We ran r²SCAN+rVV10 on TiSnSe4 (space group C2/m, #12) and found that its shear modulus G is 17.4 GPa, its Young's modulus of elasticity is 44.6 GPa, its lateral contraction ratio ν is 0.28, its theoretical density is 5.48 g/cc, its bulk modulus of elasticity is 26.8 GPa and its universal anisotropy factor A_U is 3.3.
When W3MoSe2S6 (space group P3m1) is calculated with r²SCAN+rVV10, the shear modulus G is 41.3 GPa, the Young's modulus of elasticity is 100 GPa, the lateral contraction ratio ν is 0.21, the theoretical density is 7.38 g/cc, the bulk modulus of elasticity is 40.7 GPa and the universal anisotropy factor A_U is 5.6.
When CaZn2N2 (space group P-3m1) is calculated with r2SCAN meta-GGA, the shear modulus G is 90.2 GPa, the Young's modulus of elasticity is 221 GPa, the lateral contraction ratio ν is 0.23, the theoretical density is 5.39 g/cc, the bulk modulus of elasticity is 135 GPa and the universal anisotropy factor A_U is 0.14.
We ran r²SCAN+rVV10 on Ba8AsN4 (space group C2/m, #12) and found that its shear modulus G is 6.3 GPa, its Young's modulus of elasticity is 17.4 GPa, its lateral contraction ratio ν is 0.39, its theoretical density is 4.78 g/cc, its bulk modulus of elasticity is 26.2 GPa and its universal anisotropy factor A_U is 14.